Crystal & Space group & Case & Functional & Remark & Result \\
\hline
Zr₄NiCu & I422, tetragonal & neutral Ni monovacancy (V_{Ni}), 24-atom supercell & TASK & - & near-Fermi-level density of states (DOS, window half-width ≈ 0.4 eV) 0.999 states/eV per atom \\
Si₃C & P-4m2, tetragonal & - & DFT-r2SCAN & metallic, and in good metals electrons carry most of the heat & bulk-to-shear modulus ratio 1.35; speed of longitudinal sound waves 9.81 km s⁻¹; S-wave velocity V_S 5.99 km s⁻¹; Debye velocity 6.61 km s⁻¹; Θ_D 804 K; glass limit of κ_lat 2.0 W m⁻¹ K⁻¹ \\
Na₂AgOsCl₈ & P2/m, monoclinic & - & r2SCAN+rVV10 & - & atomic volume 24 A^3/atom \\
Sc₆FeAs₂ & P-62m, hexagonal & - & DFT-r2SCAN & - & Im ε_inter at ħω = 3 eV 11; Im ε_inter at ħω = 5 eV 8.3 \\
monoclinic ZrO2 & P21/c & Sr on Zr's site next to interstitial F & DFT-r2SCAN & Sr_Zr–F_i(-1) can rearrange into a lower defect; the host may rearrange around Sr_Zr–F_i(-1); Sr_Zr–F_i can rearrange into a lower defect & metastable ε(2-/-) − E_v 1.71 eV \\
Ca₂BeSbBi & Cmc2₁, orthorhombic & - & DFT-r2SCAN & - & crystallographic density D_x 5.093 g/cm^3; mean nearest-neighbor separation 2.837 Å; lattice parameter along the a axis 4.485 Å; b 16.89 Å; cell parameter along the c axis 7.228 Å; average nearest-neighbor distance at the 4-coordinate Be site 2.678 Å \\
IrRu & Pmma, orthorhombic & - & PET-OMAD-S (machine-learned potential) & - & v_t (polycrystal) 3.303 km s⁻¹; Debye temperature Θ_D from the average sound velocity 457.4 K \\
Rb₃KBa₄Ti₄Nb₄O₂₄ & Cm, monoclinic & - & DFT-r2SCAN & - & static dielectric constant 31 \\
cinnabar (HgS) & P3₂21, trigonal & Nb atom occupying a Hg lattice site (Nb_{Hg}), 1 of 12 replaced & DFT-HSE06 & doubtful: it includes the strain energy of another functional's geometry & substitutional energy 0.9 eV \\
Ni2Pd6CuAu3Al6 & Cm & - & DFT-r2SCAN & - & crystallographic density D_x 10.24 g/cm^3; energy above the convex hull of competing phases 35 meV/atom; cohesive energy E_c 4.48 eV/atom; DOS at the Fermi level 0.34 per eV per atom \\
AgZnIn3 & P21/m & - & DFT-r2SCAN & - & N(E_F) 0.32 per eV per atom \\
NdZn (100) [Pm-3m] on an AlInN₂ (010) [Pmc2₁] [wurtzite (10-10)] substrate & - & - & r2SCAN+rVV10 & - & minimum interfacial distance 2.31 Å; interface dipole -1.27 eV \\